Calculated properties

formula  symmetry  system  theory  remark  result
Cr<sub>10</sub>WMo  Pmmm, no. 47  1:1 superlattice  DFT-r2SCAN  -  volume per atom 12.1 Å³ per atom
Ca3Rh2Zn4  C2/m  -  DFT-r2SCAN  -  single-crystal elastic constant C11 77.9 GPa; single-crystal elastic constant C12 45.5 GPa; single-crystal elastic constant C13 33.8 GPa; single-crystal elastic constant C22 112 GPa; single-crystal elastic constant C23 35.6 GPa; single-crystal elastic constant C33 101 GPa
Fd-3m MgAl2O4(100) on Fm-3m MgO(100)  -  -  r2SCAN+rVV10  -  minimum atom–atom distance between film and substrate 1.87 Å
CsHBrF  Pm, no. 6  -  r2SCAN+rVV10  -  energy separation between the two highest valence bands 0.23 eV
Zr<sub>4</sub>BN<sub>3</sub>  Pm-3m, no. 221  -  r2SCAN with the coupling to phonons  -  γ (r2SCAN, with SOC correction if any) 8.87 mJ/(mol K²)
OsAsP  Pmn2<sub>1</sub>, no. 31  (110) surface plane  DFT-r2SCAN  -  surface energy per unit area 1.62 J/m2
Al<sub>2</sub>Pd<sub>9</sub>Te  P4/mmm, no. 123  -  DFT-r2SCAN  -  DOS(E<sub>F</sub>) 0.65 per eV per atom
Cu<sub>2</sub>Mn<sub>3</sub>SnP<sub>6</sub>O<sub>24</sub>  P1, no. 1  -  r2SCAN+U  -  enthalpy of formation -2.11 eV/atom
YMg4Ir  Pmma  -  DFT-r2SCAN  -  real part of the dielectric function at 633 nm -9.5; imaginary part of the dielectric constant at a wavelength of 633 nm 13
Al<sub>2</sub>CaLi<sub>2</sub>O<sub>2</sub>N<sub>2</sub>  P4<sub>2</sub>/m, no. 84  (100) surface plane  DFT-r2SCAN  -  E<sub>vac</sub> − E<sub>VBM</sub> 2.82 eV
PbK<sub>6</sub>F<sub>8</sub>  R-3, no. 148  -  DFT-r2SCAN  -  n(F 2p) per atom summed over filled states 5.8; occupied F 2p band center relative to the valence band maximum -1.94 eV
Mg<sub>2</sub>Cs<sub>3</sub>Cl<sub>7</sub>  I4/mmm, no. 139  -  r2SCAN+SOC  -  spin splitting ΔE<sub>VB</sub> 0.00 meV; valence-band spin-splitting coefficient α 0.00 eV Å; CB spin splitting 0.00 meV; SOC-induced spin-splitting parameter α (conduction band) 0.00 eV Å
devitrite (Ca<sub>3</sub>Na<sub>2</sub>Si<sub>6</sub>O<sub>16</sub>)  -  Na<sub>Ca</sub> center, on the 2i (0.47, 0.62, 0.62) site  r2SCAN with HSE06 band edges  further charges may be stable  E<sub>ZPL</sub> (electron capture, initial charge 0) 4.28 eV; Franck–Condon relaxation energy on electron trapping by the 0 charge state 1.47 eV; avg. phonon energy (e⁻ capture at q = 0) 72 meV; lower bound on the Huang–Rhys factor S for electron capture in charge state 0 20.5; classical electron capture barrier for charge state 0 1.33 eV; luminescence peak if a centre of charge 0 captures an electron radiatively 2.80 eV
AgMn2Cl8  P-1  -  r2SCAN+U+rVV10 shifted to the HSE06 gap  -  principal refractive index at 589 nm (40° from b) 1.86; refractive index at 589 nm for light polarized at 40° to a 1.86; principal refractive index at 589 nm (51° from b) 2.63
Sr<sub>3</sub>Ga<sub>3</sub>Ge<sub>2</sub>TaO<sub>14</sub>  P321, no. 150  -  DFT-r2SCAN  -  ab-plane hole mass 18 m₀; effective mass of holes in the c direction 2.1 m₀
Mg<sub>2</sub>PbRb<sub>3</sub>F<sub>9</sub>  P-3m1, no. 164  -  DFT-r2SCAN  -  enthalpy of formation -3.24 eV/atom
SrLaPt2  P21/m  -  DFT-r2SCAN  -  plasma frequency 3.62 eV; root-mean-square Fermi velocity 5.20 ×10⁵ m/s; resistivity–mean free path product (ρλ) 21.0 ×10⁻¹⁶ Ω m²; minimum plasma frequency 3.36 eV; largest principal value of ω<sub>p</sub> 3.83 eV; resistivity scaling figure of merit ρλ for the best axis 19.4 ×10⁻¹⁶ Ω m²
Sn<sub>3</sub>Co<sub>8</sub>Mn<sub>4</sub>Si  R-3m, no. 166  -  PET-OMat-S (machine-learned potential)  -  enthalpy of formation -0.19 eV/atom
InCdAsS  R3m, no. 160  hole-type charge carriers  HSE06+SOC  -  maximum power factor per unit relaxation time (PF/τ) for Seebeck magnitudes ≥ 100 μV/K at room temperature 3.5 ×10¹⁰ W/(m K² s); maximum power factor per unit relaxation time (PF/τ) for Seebeck magnitudes ≥ 100 μV/K at 600 K 14 ×10¹⁰ W/(m K² s)
ZrMgSb  I4/mmm, no. 139  -  DFT-r2SCAN  -  lightness in the CIE L*a*b* color space 68; a* -6; CIELAB yellow-blue coordinate b* -2; CIE 1976 a,b chroma 6
ScFe<sub>2</sub>BiO<sub>6</sub>  R3, no. 146  -  r2SCAN+U and HSE06  -  maximum longitudinal piezoelectric coefficient e<sub>33</sub>* 1.92 C m⁻²; highest longitudinal piezoelectric charge constant d 8.1 pC/N; largest piezoelectric shear constant d 12.0 pC/N; magnitude of the piezoelectric charge constant under hydrostatic pressure 10.7 pC/N; maximum longitudinal g coefficient 33.2 mV m/N; highest electromechanical coupling constant K² (thickness mode) 7.5 %
PtIr<sub>3</sub>La<sub>8</sub>Te<sub>4</sub>  R-3m, no. 166  -  r2SCAN+rVV10  -  ε″ (interband, 3 eV) 17; ε″ (interband, 5 eV) 9.3
anti-bixbyite trimagnesium dinitride  -  -  DFT-r2SCAN  -  volume per atom 12.2 Å³ per atom
InNa<sub>2</sub>Cl<sub>5</sub>  Cmcm, no. 63  -  r2SCAN+rVV10  -  effective mass of holes in the c direction 0.52 m₀; hole effective mass along the b axis 8.6 m₀
Sc<sub>5</sub>As<sub>3</sub>  Pnma, no. 62  -  DFT-r2SCAN  -  maximum ρλ over the transport axes 53.6 ×10⁻¹⁶ Ω m²
Ca6In2N  Fm-3m  -  DFT-r2SCAN  -  optical absorption per unit volume of a small spherical particle in water between 400 and 700 nm 22 μm²/μm³; optical absorption per unit volume of a small spherical particle in water between 700 and 1350 nm 11 μm²/μm³
ZrTiRu  Imma  -  DFT-r2SCAN  -  average interband ε₂ between 800 and 2500 nm 51
PZT 75/25  Pm, no. 6  hole-type charge carriers  r2SCAN+SOC  -  S (600 K, doping 1e+18 cm⁻³) 640 μV/K; S (600 K, doping 1e+19 cm⁻³) 442 μV/K; S (600 K, doping 1e+20 cm⁻³) 250 μV/K; S (600 K, doping 1e+21 cm⁻³) 98 μV/K
GdO<sub>2</sub>H<sub>2</sub>Cl  P2<sub>1</sub>/m, no. 11  -  DFT-r2SCAN  -  one-dimensional r.m.s. amplitude of vibration of gadolinium atoms at 0 K 0.034 Å; one-dimensional r.m.s. amplitude of vibration of oxygen atoms at 0 K 0.059 Å; one-dimensional r.m.s. amplitude of vibration of hydrogen atoms at 0 K 0.141 Å; one-dimensional r.m.s. amplitude of vibration of chlorine atoms at 0 K 0.058 Å
BiYO<sub>4</sub>  P2/c, no. 13  -  DFT-r2SCAN  -  lowest optical-branch frequency at the BZ center (negative for an imaginary mode) 85.71 cm-1; lattice thermal conductivity (κ<sub>xx</sub> + κ<sub>yy</sub> + κ<sub>zz</sub>)/3 at room temperature 3.706 W/(m·K); average lattice thermal conductivity of the isotopically pure crystal at room temperature 3.707 W/(m·K)
FeCo<sub>2</sub>GeO<sub>6</sub>  R3, no. 146  -  r2SCAN+U  -  n(Co 3d) per atom summed over filled states 7.2; occupied Co 3d band center relative to the valence band maximum -2.36 eV; n(Fe 3d) per atom summed over filled states 5.7; occupied Fe 3d band center relative to the valence band maximum -5.99 eV; n(Ge 4s) per atom summed over filled states 0.6; occupied Ge 4s band center relative to the valence band maximum -8.01 eV
K3Tm2SbTe6  C2/m  -  r2SCAN+rVV10  -  conduction-band density-of-states effective mass 3.6 m₀; CB effective density of states at room temperature 1.7e+20 per cm³; energy separation between the two lowest conduction bands 0.02 eV; hole effective mass m<sub>p</sub>* 1.1 m₀; valence-band density-of-states effective mass 4.8 m₀; effective density of states in the valence band at room temperature 2.6e+20 per cm³